First-principles data

Crystal  Space group  Theory  Result
trigonal Pt$_{4}$Cu$_{5}$Al$_{3}$  P3m1, trigonal  DFT-PBEsol  volume of the unit cell (Z = 1) 160.1 Å³; volume per atom 13.34 Å³
Sc3Pd2Zn3  P-62m  DFT-HSE06  unit cell volume 147.1 Å³; number of formula units Z 1
tetragonal CaMn$_{4}$Ge$_{6}$  I$\bar{4}$2m, tetragonal  DFT-PBEsol  volume of the conventional unit cell (22 atoms) 348.3 Å³
orthorhombic AgPb$_{2}$SbTe$_{4}$  Cmmm, orthorhombic  r2SCAN+rVV10  unit cell volume (Z = 2) 497.9 Å³
Hf3CoIr2Bi3  Imm2  DFT-r2SCAN  unit cell volume 381.8 Å³; number of formula units Z 2; volume per atom 21.21 Å³
Ag4Br3Cl  P-43m  DFT-r2SCAN  volume of the unit cell 236.1 Å³; number of atoms in the cell 8
cubic Sr$_{2}$CdSeO$_{6}$  Fm$\bar{3}$m, cubic  SevenNet-0 (machine-learned potential)  conventional cell volume 529.1 Å³; number of atoms in the cell 40
CsCl-type PdLi  Pm-3m  AM05  volume of the conventional unit cell 25.49 Å³; number of atoms in the cell 2; volume per atom 12.74 Å³
CaLa2Zn6  P6/mmm  optB88-vdW  cell volume V 198.7 Å³; number of formula units Z 1; volume per atom 22.08 Å³
monoclinic Ag$_{2}$Ga$_{2}$Te$_{3}$Se  C2, monoclinic  r2SCAN+rVV10  cell volume V 458.4 Å³; number of atoms in the cell 16
rhombohedral Zr$_{2}$AlN  R$\bar{3}$m, rhombohedral  SevenNet-0 (machine-learned potential)  unit cell volume (hexagonal axes, Z = 3) 200.5 Å³; volume per atom 16.70 Å³
CdGaBiTe  Cm  DFT (LDA)  cell volume V 256.0 Å³; number of atoms in the cell 8
GeTi2O6  C222  DFT-PBE  unit cell volume 346.2 Å³; number of formula units Z 2; volume per atom 19.24 Å³
Li2FeGe  F-43m  DFT-r2SCAN  unit cell volume (Z = 4) 213.4 Å³; volume per atom 13.34 Å³
rhombohedral NdTi$_{5}$Sb  R3m, rhombohedral  DFT-r2SCAN  volume of the conventional unit cell (hexagonal axes) 3178 Å³; number of formula units Z 21; volume per atom 21.62 Å³
orthorhombic NbTeSe  Imm2, orthorhombic  DFT-PBEsol  unit-cell volume 310.0 Å³; number of atoms in the cell 12
tetragonal Sc$_{2}$PtPd  P4/mmm, tetragonal  DFT (LDA)  conventional cell volume (Z = 1) 67.20 Å³
orthorhombic MgCr$_{2}$O$_{2}$(PO$_{4}$)$_{2}$  Fddd, orthorhombic  r2SCAN+U  unit cell volume (Z = 8) 1230 Å³
orthorhombic MoCu  Pmma, orthorhombic  PET-OMAD-S (machine-learned potential)  volume of the conventional unit cell 53.63 Å³; number of atoms in the cell 4
tetragonal Ti$_{3}$Ag$_{4}$  I4/mmm, tetragonal  r2SCAN+rVV10  cell volume (14 atoms) 233.3 Å³; volume per atom 16.67 Å³
rhombohedral HfWCN  R3m, rhombohedral  MACE-MPA-0 (machine-learned potential)  unit cell volume (hexagonal axes, 12 atoms) 132.7 Å³
triclinic C$_{14}$H$_{13}$Cl$_{2}$NO$_{2}$S  P$\bar{1}$, triclinic  r2SCAN+rVV10  conventional cell volume 687.1 Å³; number of atoms in the cell 66
GdPd4In  F-43m  SevenNet-0 (machine-learned potential)  volume of the unit cell 444.7 Å³; number of atoms in the cell 24
hexagonal Ba$_{3}$ZnTiWO$_{9}$  P6$_{3}$mc, hexagonal  r2SCANh  conventional cell volume 412.5 Å³; number of atoms in the cell 30